NiZrN2 (space group R-3m, No. 166)
functional: r²SCAN
unit cell volume (hexagonal axes): 127.6 Å³
number of atoms in the cell: 12

Ge2Ga2S5 (space group P-3m1, No. 164)
functional: r²SCAN+rVV10
unit cell volume (9 atoms): 170.9 Å³

orthoferrite YbFeO3
functional: r²SCAN
unit cell volume: 218.8 Å³
number of atoms in the cell: 20

AlB2-type BaGa2
functional: r²SCAN
unit cell volume (Z = 1): 86.61 Å³

AgCu3Ni2Al2 (space group Pmm2)
functional: PBEsol
unit cell volume: 98.70 Å³
number of formula units Z: 1
volume per atom: 12.34 Å³

wurtzite AlSb (space group P6_3mc, No. 186)
functional: WC
unit cell volume: 118.6 Å³
number of atoms in the cell: 4
volume per atom: 29.64 Å³

Mn2GeO6 (space group P-31m, No. 162)
functional: r²SCAN
unit cell volume (Z = 1): 81.00 Å³

MnCoFe6Ni16 (space group Cmmm, No. 65)
functional: MEAM (force field)
unit cell volume (Z = 2): 542.5 Å³
volume per atom: 11.30 Å³

anti-ThCr2Si2-type Er2BiO2
functional: SevenNet-0 (machine-learned potential)
unit cell volume: 199.9 Å³
number of atoms in the cell: 10
volume per atom: 19.99 Å³

Cd3AuP6 (space group P-1, No. 2)
functional: PBEsol
unit cell volume (10 atoms): 201.7 Å³
volume per atom: 20.17 Å³

V2W13MoSnAs (space group I4mm)
functional: r²SCAN
unit cell volume (Z = 2): 583.9 Å³

AgCu2HS2O10 (space group C2/m)
functional: r²SCAN
unit cell volume (Z = 2): 355.2 Å³